Formula & Space group & Method & Result & expt. \\
\hline
Er₂ZrS₅ & Pnma, No. 62 & r2SCAN shifted to the HSE06 gap & index of refraction along a at a wavelength of 589 nm 3.03; refractive index for 589 nm light polarised parallel to the b-axis 3.12; n (E ∥ c, λ = 589 nm) 3.03 & - \\
AgScSe2 & R3m & r2SCAN shifted to the HSE06 gap & index of refraction at 589 nm for light polarized perpendicular to the c-axis 3.17; n (E ∥ c, λ = 589 nm) 3.21 & - \\
Ca₃SnSe₄ & P4/mmm, No. 123 & r2SCAN+rVV10 shifted to the HSE06 gap & index of refraction at 589 nm for light polarized perpendicular to the c-axis 3.75; n (E ∥ c, λ = 589 nm) 2.90 & - \\
C₂₂H₁₄N₈O₁₄ & P1̄, No. 2 & r2SCAN+rVV10 shifted to the HSE06 gap & n(589 nm) at 37° from c 1.64; refractive index for 589 nm light polarised at an angle of 32° to the b-axis 2.26; n(589 nm) at 56° from c 2.38 & - \\
Li₂TlPdBr₆ & P1̄, No. 2 & r2SCAN+rVV10 shifted to the HSE06 gap & real part of the refractive index at 589 nm with the electric field 21° off the a axis 2.64; refractive index for 589 nm light polarised at an angle of 34° to the b-axis 2.86; n(589 nm) at 34° from c 3.45 & - \\
C₁₀H₈N₄I₄ & P1̄, No. 2 & r2SCAN+rVV10 shifted to the HSE06 gap & refractive index for 589 nm light polarised at an angle of 27° to the b-axis 1.76; n(589 nm) at 21° from c 2.04; real part of the refractive index at 589 nm with the electric field 36° off the a axis 3.39 & - \\
Ba₆Rh₅O₁₅ & R32, No. 155 & r2SCAN shifted to the HSE06 gap & index of refraction at 589 nm for light polarized perpendicular to the c-axis 2.13; n (E ∥ c, λ = 589 nm) 2.16 & - \\
KCu₂H₃ & Cmcm, No. 63 & r2SCAN shifted to the HSE06 gap & index of refraction along a at a wavelength of 589 nm 2.28; refractive index for 589 nm light polarised parallel to the b-axis 1.98; n (E ∥ c, λ = 589 nm) 2.64 & - \\
Al₃RhS₆ & R3̄, No. 148 & r2SCAN shifted to the HSE06 gap & index of refraction at 589 nm for light polarized perpendicular to the c-axis 3.25; n (E ∥ c, λ = 589 nm) 3.77 & - \\
GaAm2SbO7 & Imma & r2SCAN shifted to the HSE06 gap & index of refraction along a at a wavelength of 589 nm 2.44; refractive index for 589 nm light polarised parallel to the b-axis 2.34; n (E ∥ c, λ = 589 nm) 2.38 & - \\
SrAgScF₆ & P3̄1c, No. 163 & r2SCAN shifted to the HSE06 gap & index of refraction at 589 nm for light polarized perpendicular to the c-axis 1.50; n (E ∥ c, λ = 589 nm) 1.49 & - \\
NaMnPuBr6 & P-31c & r2SCAN+U+rVV10 shifted to the HSE06 gap & index of refraction at 589 nm for light polarized perpendicular to the c-axis 1.83; n (E ∥ c, λ = 589 nm) 1.79 & - \\
CaB2O4 & P63 & r2SCAN shifted to the HSE06 gap & index of refraction at 589 nm for light polarized perpendicular to the c-axis 1.71; n (E ∥ c, λ = 589 nm) 1.72 & - \\
CdTcO₄Cl & C2/m, No. 12 & r2SCAN shifted to the HSE06 gap & refractive index for 589 nm light polarised parallel to the b-axis 1.96; index of refraction along a at a wavelength of 589 nm 1.98; n(589 nm, E ⊥ ab) 2.00 & - \\
MnAl₂O₄ & Imma, No. 74 & r2SCAN+U shifted to the HSE06 gap & index of refraction along a at a wavelength of 589 nm 1.82; refractive index for 589 nm light polarised parallel to the b-axis 1.83; n (E ∥ c, λ = 589 nm) 1.81 & MnAl2O4 (spinel, Fd-3m): refractive index 1.848 (at 589 nm) \\
Li₄PtRhO₆ & C2, No. 5 & r2SCAN shifted to the HSE06 gap & refractive index for 589 nm light polarised parallel to the b-axis 2.02; RI at 589 nm (close to the ab-plane normal) 2.10; real part of the refractive index at 589 nm with the electric field 9° off the a axis 2.63 & - \\
K₂WSe₄ & Pnma, No. 62 & r2SCAN+rVV10 shifted to the HSE06 gap & index of refraction along a at a wavelength of 589 nm 2.84; refractive index for 589 nm light polarised parallel to the b-axis 3.27; n (E ∥ c, λ = 589 nm) 3.14 & - \\
K₂Cd₂TeSe₂ & C2/m, No. 12 & r2SCAN+rVV10 shifted to the HSE06 gap & refractive index for 589 nm light polarised parallel to the b-axis 2.29; n(589 nm) at 24° from c 2.36; real part of the refractive index at 589 nm with the electric field 57° off the a axis 2.85 & - \\
LiZnP₃O₉ & P2₁2₁2₁, No. 19 & r2SCAN shifted to the HSE06 gap & index of refraction along a at a wavelength of 589 nm 1.63; refractive index for 589 nm light polarised parallel to the b-axis 1.63; n (E ∥ c, λ = 589 nm) 1.64 & - \\
C₁₂H₁₄Br₂CuN₂ & P2₁/c, No. 14 & r2SCAN+rVV10 shifted to the HSE06 gap & refractive index at 589 nm nearly normal to the bc plane 1.71; n(589 nm) at 8° from c 1.89; refractive index for 589 nm light polarised parallel to the b-axis 1.89 & - \\
Cs₂LaTa₆O₃Br₁₅ & P3̄1c, No. 163 & r2SCAN+rVV10 shifted to the HSE06 gap & index of refraction at 589 nm for light polarized perpendicular to the c-axis 2.49; n (E ∥ c, λ = 589 nm) 2.47 & - \\
LiAuGa2Se4 & I-4 & r2SCAN shifted to the HSE06 gap & index of refraction at 589 nm for light polarized perpendicular to the c-axis 3.04; n (E ∥ c, λ = 589 nm) 2.95 & - \\
Sc₂AlVO₆ & R3, No. 146 & r2SCAN+U shifted to the HSE06 gap & index of refraction at 589 nm for light polarized perpendicular to the c-axis 2.06; n (E ∥ c, λ = 589 nm) 2.00 & - \\
CrP₂O₇ & P2₁/c, No. 14 & r2SCAN+U shifted to the HSE06 gap & n(589 nm, E ⊥ ab) 2.00; refractive index for 589 nm light polarised parallel to the b-axis 2.21; index of refraction along a at a wavelength of 589 nm 2.23 & - \\